## TaSeS2 [Pnma, no. 62]
DFT (r2SCAN) results
electrons per atom (filled shells, Ta 5d): 3.6
electrons per atom (filled shells, Se 4p): 4.2
band centre from the Fermi level (filled shells, Se 4p): -3.43 eV
electrons per atom (filled shells, S 3p): 4.4
band centre from the Fermi level (filled shells, S 3p): -3.73 eV

## Mg4GeSi [R-3m, no. 166]
the study of doping limits (r²SCAN+rVV10, against HSE06's band edges) results
p-type doping limit above the valence-band top: -0.39 eV
n-type doping limit below the conduction-band bottom: -0.65 eV

## Mg2CdZn2Te5 [I-4m2]
r²SCAN+rVV10 results
mean Bader charge (Mg): 1.60 e
mean Bader charge (Cd): 0.59 e
mean Bader charge (Zn): 0.62 e
mean Bader charge (Te): -1.01 e

## RhGeTe4 [C2/m, no. 12]
r²SCAN+rVV10 results
resistivity times mean free path along worst axis: 27.4 ×10⁻¹⁶ Ω m²

## ScLu15O24 [C2, no. 5]
hybrid DFT (HSE06) results
calculated band gap: 5.4 eV

## CoY2S [Cmcm, no. 63]
DFT (r2SCAN) results
mean Bader basin volume (Y): 16.9 Å³
mean Bader basin volume (Co): 24.5 Å³
mean Bader basin volume (S): 27.2 Å³

## RaInO6I [P312]
hybrid DFT (HSE06) results
calculated band gap: 4.0 eV

## K2Cd2Si2O7 [P-31m]
r²SCAN + SOC results
valence spin splitting: 0.00 meV
valence spin splitting coefficient α: 0.00 eV Å
conduction spin splitting: 0.00 meV
conduction spin splitting coefficient α: 0.00 eV Å

## GaPd3Mg3 [R-3m, no. 166]
DFT (r2SCAN) results
field gradient Vzz (Mg): 2.38 ×10²¹ V/m²
field gradient's asymmetry (Mg): 0.25
quadrupole coupling size (Mg): 11.4 MHz
highest NQR line (Mg): 3.39 MHz
field gradient Vzz (Pd): 8.15 ×10²¹ V/m²
field gradient's asymmetry (Pd): 0.16

## IrRb2CsF6 [Pmmn, no. 59]
DFT (r2SCAN) results
energy of formation: -2.5 eV per atom

## AgPdSrBa [Amm2, no. 38], +2% equibiaxial strain in (001), other strain components zero
hybrid DFT (HSE06) results
lowest optical phonon at the zone centre (negative if imaginary): 55.09 cm⁻¹

## C4H9NOS2 [P-1, no. 2]
r²SCAN+rVV10 results
elastic constant (C24): -4.5 GPa
elastic constant (C25): 4.0 GPa
elastic constant (C26): -1.3 GPa
elastic constant (C34): 0.2 GPa
elastic constant (C35): 1.2 GPa
elastic constant (C36): -3.1 GPa

## YbBO3 [R-3c], at 600 K
DFT (r2SCAN) results
lattice thermal conductivity (a): 2.7 W/(m K)
lattice thermal conductivity (b): 2.7 W/(m K)
lattice thermal conductivity (c): 3.5 W/(m K)

## Al2GaN3 [Cm, no. 8], aluminum vacancy defect, 2a (0.39, 0, 0.28)
r²SCAN with HSE06 band edges results
unpaired electrons (charge -2): 1
unpaired electrons (charge -3): 0.00

## AlZnCu [P21/m, no. 11]
DFT (r2SCAN) results
states at the Fermi level per eV per atom of its element (Cu 3d): 0.046
states at the Fermi level per eV per atom of its element (Zn 3d): 0.006
states at the Fermi level per eV per atom of its element (Al 3p): 0.18

## BiSb3Se6 [P21/m, no. 11], substitutional tin on the bismuth site, optimal growth conditions for forming the defect
r²SCAN+rVV10 with HSE06 band edges results
formation energy with Fermi level in mid gap: 0.03 eV

## Ga2Rh2Na2B [I4/mmm, no. 139]
DFT (r2SCAN) results
volume: 18 Å³ per atom

## SnCuCoCr [P4/nmm, no. 129]
DFT (PBEsol) results
net moment: 0.9 μB per atom

## Zn5Au3Mg2 [Cmc21, no. 36]
DFT (r2SCAN) results
states at the Fermi level per eV per atom of its element (Au 5d): 0.038
states at the Fermi level per eV per atom of its element (Zn 3d): 0.004

## NaSeO2Cl [P21/m]
DFT (r2SCAN) results
nearest neighbours (Se–O): 1.63 Å
nearest neighbours (Na–O): 2.44 Å
nearest neighbours (Na–Cl): 2.70 Å

## C16H8S4Se4 [P-1, no. 2]
r²SCAN+rVV10 results
energy above hull: 318 meV/atom
cohesive energy: 4.92 eV/atom
density: 2.29 g/cm³

## Nb5TaC3S6 [Cm, no. 8]
rVV10 results
density of states within about 0.4 eV of the Fermi level: 0.304 states/eV per atom
shear modulus (Hill average): 44.51 GPa
Young's modulus (Hill average): 111.3 GPa
Poisson's ratio (Hill average): 0.250

## Ga7Ba12O [R-3, no. 148]
DFT (r2SCAN) results
volume: 39 Å³ per atom

## C2N2S2Se [Pnma, no. 62], 1 GPa
evGW0@PBEsol results
calculated smallest direct gap: 4.336 eV

## Ni4YAs2 [P42/mnm, no. 136]
DFT (r2SCAN) results
energy of formation: -0.7 eV per atom

## Al4Fe2Sc [I4/mmm, no. 139], substitutional zinc on the aluminum site, 1-in-16 replacement
DFT (r2SCAN) results
lattice constant a: 6.443 Å
lattice constant c: 5.000 Å
mean distance from the doped site to its 9 nearest neighbours: 2.639 Å
change in volume per atom: 0.019 %

## TaMnSr2O6 [P21/c, no. 14], temperature: 300 K
r²SCAN+U results
lattice thermal conductivity within one 100 nm grain (a): 2.9 W/(m K)
lattice thermal conductivity within one 100 nm grain (b): 3.0 W/(m K)
lattice thermal conductivity within one 100 nm grain (c): 2.7 W/(m K)

## TiTa(PO4)3 [R3c]
DFT (r2SCAN) results
rms displacement along one axis at 298 K (Ti): 0.069 Å
rms displacement along one axis at 298 K (Ta): 0.063 Å
rms displacement along one axis at 298 K (P): 0.073 Å
rms displacement along one axis at 298 K (O): 0.120 Å

## InTi4C2Te [P-6m2, no. 187]
DFT (r2SCAN) results
unscreened plasma energy of free electrons: 2.91 eV
least unscreened plasma energy over polarisations: 1.64 eV
lowest plasmon: 16.49 eV
sunlight absorbed by an opaque piece: 47 %
daylight through a 10 nm film: 29 %
width of hyperbolic range: 0.00 eV

## Mg3Ca6SiSb2N2 [P-3m1, no. 164]
r²SCAN+rVV10 results
bulk modulus: 56 GPa

## SnCaS3 [R-3, no. 148], 119Sn Mössbauer effect
DFT (r2SCAN) results
isomer shift against CaSnO3 or SnO2 (Sn): 1.07 mm/s
quadrupole splitting (Sn): -0.03 mm/s
field gradient Vzz (Sn): 0.32 ×10²¹ V/m²
field gradient's asymmetry (Sn): 0.00

## Nb2CoSrN4 [Cmcm, no. 63]
DFT (r2SCAN) results
quadrupole coupling size (Co): 34.1 MHz
highest NQR line (Co): 6.98 MHz
field gradient Vzz (Nb): -4.87 ×10²¹ V/m²
field gradient's asymmetry (Nb): 0.54
quadrupole coupling size (Nb): 37.7 MHz
highest NQR line (Nb): 6.13 MHz